Simulation summary

| Formula | Space group | System | Method | Result |
|---|---|---|---|---|
| ScPd2In2 | P-3m1 | - | DFT-r2SCAN | energy above hull 6 meV/atom; cohesive energy 4.15 eV/atom; states at Fermi level 0.32 per eV per atom; unenhanced Sommerfeld coefficient 3.75 mJ/(mol K²); density 8.13 g/cm³ |
| Zr2FeIr2CoAl2 | P-4m2 | +0.5% uniaxial strain along [001] | PBEsol+DMFT | electronic heat capacity coefficient γ 19.472 mJ/(mol K²) |